Calculated properties

| formula | space group | functional | result |
|---|---|---|---|
| monoclinic Ag2BaSe2SiTe2 | C2, no. 5 | r²SCAN+rVV10 | average Bader volume of Ag 22.7 Å3; average Bader volume of Ba 27.7 Å3; average Bader volume of Si 11.5 Å3; average Bader volume of Te 38.2 Å3; average Bader volume of Se 33.1 Å3 |
| tetragonal Cm4SiS3 | I4/mmm, no. 139 | DFT (r2SCAN) | average Bader volume of Cm 20.7 Å3; average Bader volume of Si 28.8 Å3; average Bader volume of S 25.4 Å3 |
| trigonal CuTe | P-3m1, no. 164 | r²SCAN+rVV10 | average Bader volume of Cu 13.8 Å3; average Bader volume of Te 33.2 Å3 |
| monoclinic CaS4Y4 | C2/m, no. 12 | DFT (r2SCAN) | average Bader volume of Ca 12.6 Å3; average Bader volume of Y 20.9 Å3; average Bader volume of S 28.1 Å3 |
| cubic CoH6MgNa | F-43m, no. 216 | DFT (r2SCAN) | average Bader volume of Na 7.5 Å3; average Bader volume of Mg 6.0 Å3; average Bader volume of Co 11.3 Å3; average Bader volume of H 7.6 Å3 |
| monoclinic AlLiSeTe | Cc, no. 9 | r²SCAN+rVV10 | average Bader volume of Li 4.0 Å3; average Bader volume of Al 7.2 Å3; average Bader volume of Te 50.8 Å3; average Bader volume of Se 42.6 Å3 |
| tetragonal BiOI | P4/nmm | r²SCAN+rVV10 | average Bader volume of Bi 19.4 Å3; average Bader volume of O 12.6 Å3; average Bader volume of I 41.6 Å3 |
| cubic Ca2FeH6 | Fm-3m, no. 225 | DFT (r2SCAN) | average Bader volume of Ca 12.7 Å3; average Bader volume of Fe 11.1 Å3; average Bader volume of H 8.1 Å3 |
| tetragonal Pt9VZr2 | P4/mmm, no. 123 | DFT (r2SCAN) | average Bader volume of Zr 11.4 Å3; average Bader volume of V 9.5 Å3; average Bader volume of Pt 17.5 Å3 |
| triclinic C12H13NO5 | P-1, no. 2 | r²SCAN+rVV10 | average Bader volume of C 9.0 Å3; average Bader volume of H 5.4 Å3; average Bader volume of O 16.9 Å3; average Bader volume of N 11.0 Å3 |
| trigonal CaCu2F9 | P321, no. 150 | DFT (r2SCAN) | average Bader volume of Ca 12.3 Å3; average Bader volume of Cu 6.7 Å3; average Bader volume of F 13.8 Å3 |
| FeSi-type AlPd | - | DFT (r2SCAN) | average Bader volume of Pd 22.2 Å3; average Bader volume of Al 6.6 Å3 |
| rhombohedral HI2Pu | R3m, no. 160 | r²SCAN+rVV10 | average Bader volume of Pu 20.3 Å3; average Bader volume of H 7.8 Å3; average Bader volume of I 41.4 Å3 |
| C12H10O4 | P-1 | r²SCAN+rVV10 | average Bader volume of C 8.9 Å3; average Bader volume of H 5.9 Å3; average Bader volume of O 16.2 Å3 |
| tetragonal Al4Au3Ba2Mg | P-4m2, no. 115 | DFT (r2SCAN) | average Bader volume of Ba 26.0 Å3; average Bader volume of Mg 8.4 Å3; average Bader volume of Au 35.9 Å3; average Bader volume of Al 16.5 Å3 |
| triclinic KNp3O9 | P1, no. 1 | r²SCAN+U | average Bader volume of K 22.3 Å3; average Bader volume of Np 14.8 Å3; average Bader volume of O 17.0 Å3 |
| LaScNi2 | Amm2 | DFT (r2SCAN) | average Bader volume of La 22.4 Å3; average Bader volume of Sc 12.8 Å3; average Bader volume of Ni 21.1 Å3 |
| orthorhombic Al2AuRh | Amm2, no. 38 | DFT (r2SCAN) | average Bader volume of Rh 23.8 Å3; average Bader volume of Au 24.8 Å3; average Bader volume of Al 6.3 Å3 |
| orthorhombic Cu2GeS3 | Imm2, no. 44 | DFT (r2SCAN) | average Bader volume of Cu 13.5 Å3; average Bader volume of Ge 13.9 Å3; average Bader volume of S 23.0 Å3 |
| monoclinic Pd3Ta4Te16 | C2/m, no. 12 | r²SCAN+rVV10 | average Bader volume of Pd 18.0 Å3; average Bader volume of Ta 15.0 Å3; average Bader volume of Te 32.0 Å3 |
| tetragonal AgOSc2Y | P4/mmm, no. 123 | DFT (r2SCAN) | average Bader volume of Y 16.1 Å3; average Bader volume of Sc 13.2 Å3; average Bader volume of Ag 37.1 Å3; average Bader volume of O 12.3 Å3 |
| tetragonal MoTa2Ti | P4/mmm, no. 123 | DFT (r2SCAN) | average Bader volume of Ti 11.8 Å3; average Bader volume of Ta 19.3 Å3; average Bader volume of Mo 18.1 Å3 |
| orthorhombic Ag3Ba4Ga | Pmm2, no. 25 | DFT (r2SCAN) | average Bader volume of Ba 34.1 Å3; average Bader volume of Ag 38.3 Å3; average Bader volume of Ga 38.0 Å3 |
| rhombohedral C18H48Si4Sn | R3, no. 146 | r²SCAN+rVV10 | average Bader volume of Sn 30.4 Å3; average Bader volume of Si 9.2 Å3; average Bader volume of C 12.2 Å3; average Bader volume of H 7.4 Å3 |